Calculated properties

Compound  Space group  Functional  Result
Y4InSn3  Pmm2  DFT-r2SCAN  Y 4d electron count per atom (filled states) 2.1; DOS-weighted average of E − E_F over occupied Y 4d states -1.76 eV; In 5s electron count per atom (filled states) 1.2; DOS-weighted average of E − E_F over occupied In 5s states -5.67 eV; In 5p electron count per atom (filled states) 2.4; DOS-weighted average of E − E_F over occupied In 5p states -2.04 eV
AsO6Rh2  Pnnm, orthorhombic  DFT-r2SCAN  Rh 4d electron count per atom (filled states) 7.1; DOS-weighted average of E − E_F over occupied Rh 4d states -3.10 eV; As 4s electron count per atom (filled states) 0.7; DOS-weighted average of E − E_F over occupied As 4s states -10.54 eV; As 4p electron count per atom (filled states) 1.1; DOS-weighted average of E − E_F over occupied As 4p states -7.21 eV
Cu2F9PdRb3  C2, monoclinic  r2SCAN+U  F 2p electron count per atom (filled states) 5.7; centroid of the occupied F 2p PDOS (E_VBM = 0) -3.52 eV
MnN2O6  Pa-3, cubic  r2SCAN+U  Mn 3d electron count per atom (filled states) 5.1; centroid of the occupied Mn 3d PDOS (E_VBM = 0) -2.33 eV; N 2p electron count per atom (filled states) 1.8; centroid of the occupied N 2p PDOS (E_VBM = 0) -8.60 eV; O 2p electron count per atom (filled states) 4.5; centroid of the occupied O 2p PDOS (E_VBM = 0) -4.10 eV
Ba3N2O12Si6  P-3, trigonal  DFT-r2SCAN  Ba 5p electron count per atom (filled states) 5.9; centroid of the occupied Ba 5p PDOS (E_VBM = 0) -10.27 eV; Si 3p electron count per atom (filled states) 1.0; centroid of the occupied Si 3p PDOS (E_VBM = 0) -4.65 eV; O 2p electron count per atom (filled states) 5.2; centroid of the occupied O 2p PDOS (E_VBM = 0) -2.63 eV
Au6Pt6Sr  Immm, orthorhombic  DFT-r2SCAN  Pt 5d electron count per atom (filled states) 9.1; DOS-weighted average of E − E_F over occupied Pt 5d states -2.94 eV; Au 5d electron count per atom (filled states) 9.7; DOS-weighted average of E − E_F over occupied Au 5d states -4.04 eV
Cu3Ag2Al8  Cmmm  DFT-r2SCAN  Cu 3d electron count per atom (filled states) 9.7; DOS-weighted average of E − E_F over occupied Cu 3d states -4.39 eV; Ag 4d electron count per atom (filled states) 9.7; DOS-weighted average of E − E_F over occupied Ag 4d states -6.74 eV; Al 3p electron count per atom (filled states) 2.3; DOS-weighted average of E − E_F over occupied Al 3p states -3.92 eV
Cr2GeNi9  P4/mmm, tetragonal  DFT-r2SCAN  Ge 4p electron count per atom (filled states) 3.1; DOS-weighted average of E − E_F over occupied Ge 4p states -4.99 eV
CoCsPuSe3  Cmcm, orthorhombic  r2SCAN+rVV10  Cs 5p electron count per atom (filled states) 6.0; DOS-weighted average of E − E_F over occupied Cs 5p states -8.84 eV; Co 3d electron count per atom (filled states) 7.5; DOS-weighted average of E − E_F over occupied Co 3d states -2.78 eV; Pu 6d electron count per atom (filled states) 2.3; Pu 5f electron count per atom (filled states) 5.3
ScNi2Al3  P6/mmm  DFT-r2SCAN  Sc 3d electron count per atom (filled states) 1.8; DOS-weighted average of E − E_F over occupied Sc 3d states -2.03 eV; Ni 3d electron count per atom (filled states) 8.9; DOS-weighted average of E − E_F over occupied Ni 3d states -2.34 eV; Al 3p electron count per atom (filled states) 2.5; DOS-weighted average of E − E_F over occupied Al 3p states -3.66 eV
LuO6Pa2  Immm, orthorhombic  DFT-r2SCAN  Pa 5f electron count per atom (filled states) 1.6; DOS-weighted average of E − E_F over occupied Pa 5f states -3.97 eV; O 2p electron count per atom (filled states) 4.7; DOS-weighted average of E − E_F over occupied O 2p states -5.72 eV
HKMnO10P3  P-1, triclinic  r2SCAN+U  P 3p electron count per atom (filled states) 1.1; centroid of the occupied P 3p PDOS (E_VBM = 0) -6.28 eV; O 2p electron count per atom (filled states) 5.0; centroid of the occupied O 2p PDOS (E_VBM = 0) -3.74 eV